According to rVV10+SOC, TiZrTaS$_6$ (space group #156) has a DOS within ~0.2 eV of E$_F$ of 0.371 states/eV per atom.

According to HSE06, C substituting for O in glassy Al$_2$MgO$_4$ (mean over sites) (remark: this method missed its lab check; a learned potential made the glass) has an E$_{vert}$(0→+1) referenced to the valence band maximum of 0.70 eV, a vertical CTL (0 → +1) depth from the CBM of 4.48 eV, an E$_{vert}$(-1→0) referenced to the valence band maximum of 1.37 eV, a vertical CTL (-1 → 0) depth from the CBM of 3.81 eV, an E$_{vert}$(-2→-1) referenced to the valence band maximum of 2.57 eV and a vertical CTL (-2 → -1) depth from the CBM of 2.60 eV.

At the r²SCAN level, L12 FeNi3 (space group Pm-3m) (at 300 K) shows a median mean free path of heat-carrying phonons of 19 nm, a median group velocity of heat-carrying phonons of 2.6 km/s and a median lifetime of heat-carrying phonons of 7.3 ps.

At the r²SCAN level, TlSrVO$_4$ (space group #19) shows an electron effective mass m* of 3.90 m₀.

According to PBEsol, SiCN$_2$ (space group #31) has a lowest optical-branch frequency at the BZ center (negative for an imaginary mode) of 154.9 cm-1, a mean high-frequency relative permittivity of 5.687 and a zero-frequency electronic refractive index (directional average) of 2.385.

According to r²SCAN, LaTaO$_4$ (space group #88) has a wavenumber ν̃ of the most intense IR line of 648 cm-1, an absolute infrared intensity of the most intense band of 2780 km/mol, an infrared intensity sum of 5728 km/mol and a frequency of the highest polar LO mode of 806 cm-1.

According to r²SCAN, NdCu4Au (space group F-43m) has an electronic density of states N(E$_F$) with SO coupling of 0.35 per eV per atom.

According to r2SCAN+D3(BJ)-ATM, Se substituting for Te (next to 4 Cd) in Cd$_3$HgTe$_4$ (space group #38) (1 in 16) (remark: doubtful: it includes the strain energy of another functional's geometry) has a ΔE$_{sub}$ of -0.33 eV.

At the HSE06 level, TaNbN$_2$ (space group #51) shows a computed band-gap energy of 0.00 eV.

At the r2SCAN+U level, CsW(PO$_4$)$_2$ (space group #12) shows an energy separation to the next valence band of the same spin of 1.27 eV.

At the r²SCAN level, MnCu$_3$Zn$_6$ (space group #11) shows a volume per atom of 13.1 Å³/atom.

According to r²SCAN, melt-quenched amorphous iron-silicon-boron (80 at.% Fe, 7 at.% Si and 13 at.% B) (remark: a learned potential made the glass) has a vibrational specific heat (harmonic, T = 500 K) of 0.494 J g⁻¹ K⁻¹ and a vibrational specific heat (harmonic, T = 600 K) of 0.502 J g⁻¹ K⁻¹.

At the r²SCAN level, SrZn$_2$Al (space group #62) shows an unscreened plasma frequency of 4.06 eV, an rms electron group velocity at E$_F$ of 6.20 ×10⁵ m/s, a product of electrical resistivity ρ and carrier mean free path λ of 20.3 ×10⁻¹⁶ Ω m², a plasma frequency along the direction where it is lowest of 3.14 eV, a largest intraband plasma frequency of 4.74 eV and a product of bulk resistivity and mean free path (ρ$_{0λ}$) along the optimal axis of 15.1 ×10⁻¹⁶ Ω m².

At the r²SCAN level, Pd$_{12}$Ag$_5$Au (space group #12) shows a g(E$_F$) of 0.98 per eV per atom.

At the HSE06@PBE level, Zn$_4$SSe$_2$Te (space group #25) (at 2 GPa) shows a computed direct gap E$_g$,dir of 1.985 eV.

At the rMS-RPBEl level, SrH$_2$PbO$_2$Br$_2$ (space group #8) shows a computed band-gap energy of 3.51 eV.

According to r2SCAN + SOC, Co$_2$PdZn$_8$ (space group #71) has a m$_{orb}$(Co) for M ∥ b of 0.073 μ_B.

At the r²SCAN level, TiV2Pd9 (space group P4/mmm) shows a number of electrons in occupied 3d states per Ti atom of 2.6, a band center ε_3d − E$_F$ of occupied Ti states of -2.70 eV, a number of electrons in occupied 3d states per V atom of 3.6, a band center ε_3d − E$_F$ of occupied V states of -2.03 eV, a number of electrons in occupied 4d states per Pd atom of 9.3 and a band center ε_4d − E$_F$ of occupied Pd states of -3.19 eV.

According to r2SCAN+rVV10, Suzuki-type Li6MgBr8 (space group Fm-3m) has an enthalpy of formation of -1.73 eV per atom.

At the r²SCAN level, Nd6Mg23C (space group Fm-3m) shows a g(E$_F$) of 0.63 per eV per atom.

At the r²SCAN level, a (131)-oriented surface of Hf$_6$C$_5$N (space group #12) (terminated by Hf$_6$C$_5$N over Hf$_6$C$_5$N) shows an outward shift δz of outer Hf atoms with respect to mid-slab of -0.10 Å, an outward shift δz of outer C atoms with respect to mid-slab of -0.01 Å and an outward shift δz of outer N atoms with respect to mid-slab of -0.05 Å.

At the r²SCAN level, Rh$_3$Ga$_2$Al (space group #123) shows a reflectance at 450 nm of 46 %, a reflectance at 550 nm of 43 %, a reflectance at 633 nm of 43 % and a reflectance at 650 nm of 44 %.

According to r²SCAN, AgCu$_3$F$_9$ (space group #11) has a rigidity modulus of 34.7 GPa, a Young modulus of 89.7 GPa, a Poisson ratio (ν) of 0.29, a theoretical density of 4.99 g/cc, a bulk modulus under hydrostatic loading of 71.2 GPa and a universal anisotropy of 0.55.

According to MACE-MPA-0+D3(BJ) (machine-learned potential), In$_3$AlAs$_2$Sb$_2$ (space group #115) has an enthalpy of formation of -0.13 eV per atom.